When CoNiO3 (R3c) is calculated with HSE06, the magnetic moment per formula unit is 1.0 μB.